Computed values

crystal	space group	case	functional	remark	result
Ti7MnAl24	Pm-3m	-	r2SCAN meta-GGA	-	bulk elastic modulus 113 GPa
Sr3Pd2Bi4	C2/m	-	r2SCAN+rVV10	-	minimum Pd–Bi interatomic distance 2.67 Å; minimum Sr–Pd interatomic distance 3.12 Å; minimum Sr–Bi interatomic distance 3.44 Å
wurtz-stannite AgCd₂GaS₄	-	Ag monovacancy	r2SCAN with HSE06 band edges	further charges may be stable	E(0/−1) - E_VBM 0.31 eV; E_CBM - E(0/−1) 1.91 eV
ScIr₄Al₃	P4/mmm, no. 123	-	r2SCAN meta-GGA	-	ΔH_f -1.07 eV per atom
Fe₂CoRh	Fm3̄m, no. 225	-	r2SCAN meta-GGA	-	largest site-resolved magnetic moment 3.28 Bohr magnetons; net magnetization 2.16 T; modulus of the electron spin polarization P(E_F) 57 %; energy of the lowest non-ferromagnetic order relative to the ferromagnetic state 251 meV per magnetic atom
Ba₄NiZn₃	Pmm2, no. 25	-	r2SCAN meta-GGA	-	absorptive part of the interband relative permittivity at 3 eV 5.0; absorptive part of the interband relative permittivity at 5 eV 3.0
NiP₂TeO₈	P2₁/m, no. 11	-	r2SCAN+U	-	Ni-projected spin moment magnitude from a calculation with spin-orbit coupling 1.71 Bohr magnetons
PdZn	C2/m, no. 12	-	r2SCAN meta-GGA	-	ħω_p (intraband, unscreened) 6.96 eV; lowest principal unscreened plasma frequency 5.98 eV; quasi-static Q_LSPR (−ε_1/ε_2) at 633 nm 0.65; solar absorptance at zero transmittance 33 %; visible transmittance T_vis at a film thickness of 10 nm 35 %; width of the hyperbolic region 0.00 eV